Zr2PdSb3 (space group P-4m2) by r2SCAN+SOC => volume of the unit cell (6 atoms) 135.2 Å³
Mg4TeSe3 (space group R-3m) by r2SCAN+rVV10 => unit cell volume (hexagonal axes) 520.3 Å³, number of formula units Z 3, volume per atom 21.68 Å³
Li2Ge2AsP (space group Pm) by PET-OMat-S (machine-learned potential) => unit cell volume 117.2 Å³, number of formula units Z 1, volume per atom 19.53 Å³
rock-salt BaSe (space group Fm-3m) by PW91 => unit cell volume (8 atoms) 295.6 Å³
CoCu5 (space group P4/mmm) by r2SCAN meta-GGA => volume of the conventional unit cell (Z = 1) 68.19 Å³, volume per atom 11.36 Å³
Ca2Ir3O8 (space group C2/m) by r2SCAN meta-GGA => conventional cell volume (Z = 2) 338.0 Å³
KTlO2 (space group R-3m) by PET-MAD-S 1.6 (machine-learned potential) => unit cell volume (hexagonal axes, 12 atoms) 188.7 Å³
ordered Ga0.75Al0.25N (space group Pm) by PET-OMat-S (machine-learned potential) => conventional cell volume (8 atoms) 91.72 Å³, volume per atom 11.47 Å³
CsAg5Te3 (space group P4_2/mnm) by PBE+D3 => conventional cell volume (36 atoms) 952.2 Å³, volume per atom 26.45 Å³
scheelite-type PbWO4 (space group I41/a) by r2SCAN meta-GGA => unit cell volume 361.4 Å³, number of formula units Z 4, volume per atom 15.06 Å³
Gd3Pd4Zn4 (space group Immm) by r2SCAN meta-GGA => unit cell volume 418.9 Å³, number of formula units Z 2
LaMnCuIr2As12 (space group P-1) by SevenNet-0 (machine-learned potential) => unit cell volume 316.2 Å³, number of formula units Z 1
TiRuP (space group P-62m) by MACE-MPA-0 (machine-learned potential) => volume of the unit cell (Z = 3) 123.8 Å³
Al3PAs2 (space group P63mc) by GFN1-xTB (tight binding) => volume of the conventional unit cell (12 atoms) 258.0 Å³
Be4IrIn (space group F-43m) by r2SCAN meta-GGA => volume of the unit cell 256.6 Å³, number of formula units Z 4
AuInS2 (space group R-3m) by r2SCAN meta-GGA => conventional cell volume (hexagonal axes, 12 atoms) 235.4 Å³
Cs7In5Si6O22 (space group Pm) by r2SCANh => unit cell volume (40 atoms) 667.2 Å³
Pt3B (space group P222_1) by r2SCAN meta-GGA => unit cell volume 110.2 Å³, number of formula units Z 2
BaPdSbO6 (space group P312) by DFT-LDA => unit cell volume (Z = 1) 134.1 Å³
Rh2Hg2B (space group Cmcm) by r2SCAN meta-GGA => volume of the conventional unit cell 900.0 Å³, number of formula units Z 12
W2Ta2C3 (space group C2/m) by GGA-PBEsol => unit cell volume 162.3 Å³, number of formula units Z 2
TmNi2B2C (space group I4/mmm) by r2SCANh => cell volume (12 atoms) 124.9 Å³
CoMnO3 (space group R-3) by GGA-PBEsol (remark: not the ground state) => unit cell volume (hexagonal axes, Z = 6) 279.4 Å³, volume per atom 9.313 Å³
SrC (space group C2/m) by r2SCAN+rVV10 => unit cell volume 220.9 Å³, number of formula units Z 4
LuCo3 (space group R-3m) by HSE06+D3 => unit cell volume (hexagonal axes) 519.8 Å³, number of atoms in the cell 36
K2NiF4-type K2CoF4 (space group I4/mmm) by GGA-PBEsol => unit cell volume (Z = 2) 211.4 Å³
A15 Ta3Sn by GGA-PBEsol => unit cell volume (8 atoms) 145.8 Å³
InHfTaO6 (space group P-1) by r2SCANh => volume of the conventional unit cell 412.9 Å³, number of formula units Z 4
matlockite-type SrFCl by PBE+D3(BJ) => unit-cell volume 120.4 Å³, number of formula units Z 2
MoSiB4 (space group Immm) by GGA-PBEsol => unit-cell volume 103.2 Å³, number of atoms in the cell 12
FeCo4In5 (space group P4/mmm) by r2SCAN meta-GGA => conventional cell volume (10 atoms) 154.7 Å³
C4H2O3 (space group P2_12_12_1) by r2SCAN+rVV10 => unit cell volume (36 atoms) 389.5 Å³